compound  symmetry  functional  result
Sc2Mg12N3  R-3m, No. 166  PBEsol  cell volume (hexagonal axes) 944.0 Å³; number of atoms in the cell 51
Mo7Ru  Im-3m, No. 229  MACE-MPA-0 (machine-learned potential)  cell volume (16 atoms) 247.2 Å³
AlTiTaN4  P4122  r2SCAN  cell volume 306.3 Å³; number of atoms in the cell 28
LaNiAl  P21/c, No. 14  r2SCAN  cell volume (Z = 4) 255.0 Å³; volume per atom 21.25 Å³
Ge3SiO8  P-4, No. 81  r2SCAN  cell volume 187.3 Å³; number of atoms in the cell 12
Cs4CeO4  C2/m, No. 12  r²SCAN+rVV10  cell volume (Z = 2) 435.1 Å³
NiAl  Pmmn  PET-OMat-S (machine-learned potential)  cell volume 50.07 Å³; number of atoms in the cell 4; volume per atom 12.52 Å³
CoB2  Pmmn  PBEsol  cell volume 45.91 Å³; number of atoms in the cell 6